Calculated properties

Compound  Symmetry  Case  Theory  Remark  Result
famatinite (Cu$_3$SbS$_4$)  -  dilute F-on-S substitution  DFT-r2SCAN  -  enthalpy of solution at saturation 1.00 eV; volume difference relative to the pure host -8.9 Å³ per solute atom
B2 Rh5 Sc2 Zn1  No. 127  niobium dissolved at low concentration  DFT-r2SCAN  it replaces Sc  enthalpy of solution at saturation -0.13 eV; volume difference relative to the pure host -0.9 Å³ per solute atom
Nb3 Si1  No. 82  phosphorus dissolved at low concentration  DFT-r2SCAN  it replaces Si  enthalpy of solution at saturation -0.13 eV; volume difference relative to the pure host -2.0 Å³ per solute atom
Pd1 Yb3  No. 62  manganese dissolved at low concentration  DFT-r2SCAN  it replaces Pd  enthalpy of solution at saturation 0.43 eV; volume difference relative to the pure host 4.9 Å³ per solute atom; impurity moment μ$_{imp}$ 3.9 Bohr magnetons
CoCu2Al7  P4/mnc  dilute Sn solute  DFT-r2SCAN  it replaces Al  enthalpy of solution at saturation 0.86 eV; volume difference relative to the pure host 7.4 Å³ per solute atom
hexagonal molybdenum phosphide  -  titanium dissolved at low concentration  DFT-r2SCAN  it replaces Mo  enthalpy of solution at saturation 0.24 eV; volume difference relative to the pure host 1.3 Å³ per solute atom
Ti4ON3  Pm-3m  dilute Co solute  DFT-r2SCAN  it replaces Ti  enthalpy of solution at saturation 2.15 eV; volume difference relative to the pure host -0.6 Å³ per solute atom; impurity moment μ$_{imp}$ 2.0 Bohr magnetons
C54 titanium disilicide  No. 70  dilute B-on-Si substitution  DFT-r2SCAN  -  enthalpy of solution at saturation 2.66 eV; volume difference relative to the pure host -5.9 Å³ per solute atom; strongest solute–vacancy binding energy among neighboring sites 0.66 eV